DFT results

zinc imide (ZnNH) (P4/nmm); rev-vdW-DF2; unit cell volume (6 atoms): 62.34 Å³